Calculated properties

We ran r2SCAN with HSE06 band edges on a sulfur atom occupying an oxygen lattice site in GeSe2O6 (P2_1/c, #14) (4e Wyckoff site, (x, y, z) = (0.29, 0.71, 0.59)) (remark: further charges may be stable) and found that its (4+/0) charge transition level above the VBM is 1.34 eV and its (4+/0) charge transition level below the CBM is 4.49 eV. When CaIrPb2 (Cmcm) (+1% biaxial strain in the (001) plane) is calculated with PET-OMAD-S (machine-learned potential), the strain energy is 1.014 meV atom⁻¹ and the half-trace of the in-plane stress tensor (compression negative) is 0.654 GPa. When Ni2AgTeO6 (P1, #1) is calculated with r2SCAN+U, the saturation magnetization is 0.10 T. When ruthenia (Pa-3, #205) is calculated with DFT-r2SCAN, the ωp is 2.60 eV, the root-mean-square Fermi velocity is 2.41 ×10⁵ m/s and the resistivity–mean free path product (ρλ) is 19.0 ×10⁻¹⁶ Ω m². Measurements on RuO2 (P42/mnm) find a plasma energy of 5.22 eV (Drude term of Drude-Lorentz fit, bulk). We ran r2SCAN+rVV10 on Pt (001) in contact with Zr-terminated CaZrO3 (010) (remark: this method failed a lab check: a work of adhesion's change between two substrates) and found that its work of interfacial separation per unit area is 1.88 J m⁻², its min(W_sep, 2γ_metal) is 1.88 J m⁻² and its contact angle (CA) is 104 degrees. When holes in the valence band of Ba3BO7P (P6_3mc, #186) is calculated with HSE06 + SOC, the thermopower at 900 K for a doping level of 1e+18 cm⁻³ is 722 μV/K, the thermopower at 900 K for a doping level of 1e+19 cm⁻³ is 524 μV/K, the thermopower at 900 K for a doping level of 1e+20 cm⁻³ is 325 μV/K and the thermopower at 900 K for a doping level of 1e+21 cm⁻³ is 130 μV/K. When MnNa2I2Cl2 (C2/m, #12) is calculated with r2SCAN+U+rVV10, the energy above the convex hull is 42 meV atom⁻¹, the D_calc is 3.52 g cm⁻³ and the SOC-corrected formation energy is -1.507 eV atom⁻¹. When Mg4CoSn (Immm) is calculated with r2SCAN + SOC, the orbital magnetic moment of cobalt with spins along the b axis is 0.066 μB and the m_orb(Co) for M ∥ c is 0.068 μB. We ran r2SCAN+U on SrMnP2O8 (C2/m, #12) (element: O) and found that its O vacancy formation energy E_vac at the surface is 0.62 eV. When Nb3ScMg4N8 (R-3m, #166) is calculated with DFT-HSE06, the calculated band gap is 0.00 eV. We ran DFT-HSE06 on Ga6AlN2As5 (Cm) (-3.6% uniaxial strain along [010], other dimensions held) and found that its average distance from each atom to its closest neighbor is 2.201 angstrom, its shortest bond length from Ga to its first coordination sphere is 1.999 angstrom and its maximum first-shell Ga–neighbour separation r_max is 2.429 angstrom. When Fr2KGdAt6 (Fm-3m) is calculated with r2SCAN+rVV10, the energy above the convex hull is 45 meV atom⁻¹, the D_calc is 5.91 g cm⁻³ and the SOC-corrected formation energy is -1.301 eV atom⁻¹. We ran DFT-r2SCAN on Ba2C6F3 (P-3m1) and found that its B0 is 119 GPa. When Au2PdF8 (P2_1/c, #14) is calculated with DFT-r2SCAN, the effective electron mass at 2° to the ab-plane normal is 2.6 mₑ, the b-axis electron effective mass is 6.4 mₑ and the electron effective mass in a direction tilted 2 degrees from the a axis is 27 mₑ. We ran r2SCAN+U on CeCr(AsO4)2 (P-3) and found that its VBM offset between the two spin channels is 1.58 eV and its width of the fully spin-polarized energy window above the CBM is 0.85 eV. We ran HSE06 + SOC on electrons in Ge2ON2 (Cmc21) and found that its thermopower at 300 K for a doping level of 1e+18 cm⁻³ is -350 μV/K, its thermopower at 300 K for a doping level of 1e+19 cm⁻³ is -166 μV/K and its thermopower at 300 K for a doping level of 1e+20 cm⁻³ is -47 μV/K. We ran DFT-r2SCAN on ZnVHf2 (P4/mmm, #123) and found that its calculated energy gap including spin-orbit interaction is 0.00 eV. We ran r2SCAN+rVV10 on Fd-3m Y2Ti2O7(110) on Fd-3m Ge(110) and found that its interface separation energy is 0.805 J m⁻², its minimum atom–atom distance between film and substrate is 1.92 angstrom and its dipole-induced potential shift at the interface is -1.26 eV. We ran r2SCAN+U on FeGdRbO3 (P2_1/m, #11) and found that its energy above the convex hull is 186 meV atom⁻¹ and its D_calc is 5.38 g cm⁻³. When L12 Ni3Cr (Pm-3m, #221) (-2% strain applied along the [001] axis) is calculated with WC, the density of electronic states g(E) within roughly 0.2 eV on either side of the Fermi level is 1.164 states/eV per atom, the average Fermi velocity is 2.074 10⁵ m/s, the electron spin polarization in an energy window around EF is 77.16 % and the highest spin moment of any atom is 2.268 μB. We ran DFT-r2SCAN on SnAu6Ag (P-6m2, #187) and found that its modulus of rigidity is 18.6 GPa, its Young's modulus is 53.2 GPa, its Poisson coefficient is 0.43, its D_calc is 16.1 g cm⁻³, its K is 127 GPa and its elastic anisotropy (universal index) is 0.28. We ran DFT-r2SCAN on Cu3La3Sb4 (I-43d, #220) (for T = 600 K) and found that its 3rd-order/2nd-order force ratio in percent for thermal displacements with classical statistics is 23, its four-phonon scattering as a percentage of all scattering of heat-carrying phonons is 12 and its coherence contribution to lattice thermal conductivity in percent is 21. We ran r2SCAN+U on brownmillerite-type AlMnSr2O5 and found that its constant-volume specific heat (Cv, 298 K) is 0.518 J/(g K). When MnCo2RbBr8 (R-3, #148) is calculated with r2SCAN+U+rVV10, the net magnetic moment μ is 0.17 μB per atom. When Pr3Si6N11 (P4bm) is calculated with r2SCAN shifted to the HSE06 gap, the refractive index for 589 nm light polarised normal to the c axis is 2.28 and the index of refraction along c at a wavelength of 589 nm is 2.22. When Hf4GeSi (I422) is calculated with DFT-r2SCAN, the absorptive part of the interband relative permittivity at 0.5 eV is 42, the absorptive part of the interband relative permittivity at 0.75 eV is 26, the absorptive part of the interband relative permittivity at 1 eV is 22, the absorptive part of the interband relative permittivity at 1.25 eV is 20, the absorptive part of the interband relative permittivity at 1.5 eV is 21 and the absorptive part of the interband relative permittivity at 2 eV is 15. When Al28Ti (I-43m, #217) is calculated with DFT-r2SCAN, the unscreened Drude plasma energy is 4.93 eV, the lowest plasmon energy ħω_pl is 15.97 eV, the LSPR quality factor −ε′/ε″ (λ = 633 nm) is 1.6, the solar energy absorption of an opaque layer is 12 %, the luminous transmittance T_lum for a 10 nm thin film is 7 % and the ⟨ε2^inter⟩ (800–2500 nm) is 153. We ran DFT-r2SCAN on a silicon atom occupying a gallium site in amorphous Ga–O (40 at.% Ga and 60 at.% O) (site-averaged, EF at VBM, chemical potentials referenced to elemental Si and α-Ga) (remark: the same calculation in HSE06 failed its lab check; a learned potential made the glass) and found that its formation energy in charge state +1 is -4.41 eV. We ran r2SCAN+rVV10 on C28H20Cl2F10P2Pt (P-1) and found that its Pt 5d PDOS per atom integrated over occupied states is 8.8, its DOS-weighted average of E − E_VBM over occupied Pt 5d states is -2.12 eV, its C 2p PDOS per atom integrated over occupied states is 2.7, its DOS-weighted average of E − E_VBM over occupied C 2p states is -4.97 eV, its P 3p PDOS per atom integrated over occupied states is 2.6 and its DOS-weighted average of E − E_VBM over occupied P 3p states is -4.73 eV. When CaCu2GeS4 (I-42m) is calculated with rSCAN (remark: doubtful), the conduction-band effective mass is 0.27 mₑ. When Im-3m Mo(110) on P21/c Ca3WO6(001), fit 3 is calculated with r2SCAN+rVV10 with HSE06 band edges (remark: this method failed a lab check: a barrier's change between two metals on one substrate), the n-type Schottky barrier is 0.896 eV and the p-type Schottky barrier is 3.72 eV. When a calcium interstitial in Bi2Mg2Ca (P-3m1, #164) (in the growth limit that most favours this defect) is calculated with r2SCAN+rVV10 with HSE06 band edges (remark: further charges may be stable), the ΔHf (EF = E_VBM + Eg/2) is 1.26 eV.